DFT results

| Crystal | Symmetry | experiment | Method | Result |
|---|---|---|---|---|
| SnSrS₂ | P3₁, No. 144 | - | r2SCAN+rVV10 | density 4.22 g/cm³; cohesive energy 4.35 eV/atom |
| AlRu₂Ce₂ | Cmce, No. 64 | - | DFT (r2SCAN) | density 8.26 g/cm³; energy above competing phases 60 meV/atom; cohesive energy 5.35 eV/atom; states at Fermi level 1.17 per eV per atom |
| cubic NiP2 | Pa-3 | density = 4.86 g/cm³ (pyrite, 298 K) | r2SCAN+rVV10 | density 5.01 g/cm³; cohesive energy 4.45 eV/atom; states at Fermi level 0.056 per eV per atom |
| NbKO₂ | P6₃/mmc, No. 194 | - | r2SCAN+rVV10 | density 5.45 g/cm³; cohesive energy 5.74 eV/atom |
| Zr₂AsTe₂ | R3̄m, No. 166 | - | rev-vdW-DF2 | density 6.62 g/cm³; energy above competing phases -24 meV/atom; states at Fermi level 0.40 per eV per atom |
| Co2NiBe2B | Cmcm | - | DFT (r2SCAN) | density 7.02 g/cm³; cohesive energy 4.94 eV/atom; states at Fermi level 0.25 per eV per atom |
| YBaAgS₃ | Cmcm, No. 63 | - | DFT (PBE) | density 4.84 g/cm³; energy above competing phases 1 meV/atom; cohesive energy 4.63 eV/atom |
| IrLa₃Si | Pmc2₁, No. 26 | - | DFT (PBE) | density 7.78 g/cm³; energy above competing phases 52 meV/atom; cohesive energy 5.53 eV/atom; states at Fermi level 0.81 per eV per atom |